Within vdW-DF3-opt2, Li₂HfI₆ (R3̄) is found to have a unit-cell volume (hexagonal axes, 27 atoms) of 905.7 Å³.
Within PET-MAD-S 1.6 (machine-learned potential), BiTaSe₄ (C2/c) (remark: doubtful: it relaxed to a cell whose proportions differ from the given one's by over 8%) is found to have a cell volume V of 702.5 Å³, a number of formula units Z of 4 and a volume per atom of 29.27 Å³.
Within GGA-PBEsol, AgFeAsO₄ (I4̄) is found to have a unit cell volume (14 atoms) of 194.6 Å³.
KBiSn₂O₆ (R3) was studied in optB88-vdW, where its conventional cell volume (hexagonal axes) equals 427.9 Å³ and its number of formula units Z equals 3.
Ca₈CoNi₃ (Pm) was studied in GGA-PBEsol, where its unit-cell volume equals 333.9 Å³, its number of formula units Z equals 1 and its volume per atom equals 27.83 Å³.
Within MACE-MPA-0 (machine-learned potential), In₂CuO₄ (I4/mmm) is found to have a volume of the unit cell (Z = 2) of 166.5 Å³.
Within r²SCAN+rVV10, Ba₈Bi₃PBr₄ (R3̄m) is found to have a cell volume (hexagonal axes) of 1972 Å³, a number of formula units Z of 3 and a volume per atom of 41.09 Å³.
Within r²SCAN, Y3Mg2Ni2 (Cmmm) is found to have a unit cell volume of 320.5 Å³ and a number of atoms in the cell of 14.
Within DFT-LDA, CsRb₂TcO₄ (I4̄) (remark: doubtful: it relaxed to a cell whose proportions differ from the given one's by over 8%) is found to have a cell volume V (16 atoms) of 326.5 Å³.
Within PET-OMat-S (machine-learned potential), Rb₄HCl₃ (P4/mmm) is found to have a cell volume (8 atoms) of 287.8 Å³ and a volume per atom of 35.97 Å³.
Within r²SCAN, bixbyite alumina (Ia3̄) is found to have a unit cell volume (Z = 16) of 700.1 Å³.
LaNiPtAl (R3m) was studied in r²SCAN, where its conventional cell volume (hexagonal axes, 12 atoms) equals 238.2 Å³.
C₁₂H₉N₃O₂S (P1̄) was studied in r²SCAN+rVV10, where its volume of the conventional unit cell (Z = 2) equals 524.9 Å³ and its volume per atom equals 9.720 Å³.
Within GGA-PBE, ordered Sn₀.₅Ge₀.₅Se (R3̄m) is found to have a conventional cell volume (hexagonal axes, 12 atoms) of 301.0 Å³.
Within GGA-PBEsol, L12 Pt₃Ni (Pm3̄m) is found to have a unit cell volume of 55.91 Å³, a number of atoms in the cell of 4 and a volume per atom of 13.98 Å³.
Within DFT-LDA, rhombohedral molybdenum disulfide is found to have a volume of the unit cell (hexagonal axes) of 151.8 Å³, a number of formula units Z of 3 and a volume per atom of 16.87 Å³.
Within PET-OMat-S (machine-learned potential), iron telluride (P6₃/mmc) is found to have a volume of the conventional unit cell (4 atoms) of 76.25 Å³ and a volume per atom of 19.06 Å³.
Within r²SCAN, AgAl5 (C2/m) is found to have a volume of the unit cell (Z = 2) of 193.9 Å³ and a volume per atom of 16.16 Å³.
Within MACE-MPA-0 (machine-learned potential), In₂MnSnS₄ (I4̄2m) is found to have a unit cell volume (Z = 2) of 414.7 Å³.
Mg₃Cd₂HgTe₆ (P3m1) was studied in r²SCAN+SOC, where its unit cell volume equals 414.5 Å³ and its number of formula units Z equals 1.
Within GGA-PBE, nickel is found to have a unit-cell volume of 43.55 Å³, a number of atoms in the cell of 4 and a volume per atom of 10.89 Å³.
LaTi₂In₃ (P4/mmm) was studied in r²SCAN, where its unit cell volume equals 138.0 Å³ and its number of formula units Z equals 1.
Within PET-OMat-S (machine-learned potential), CoPb₂TeO₆ (Fm3̄m) (remark: not the ground state) is found to have a cell volume of 531.5 Å³, a number of atoms in the cell of 40 and a volume per atom of 13.29 Å³.
sodium nickel phosphate (Fdd2) was studied in HSE, where its cell volume V equals 609.8 Å³ and its number of atoms in the cell equals 56.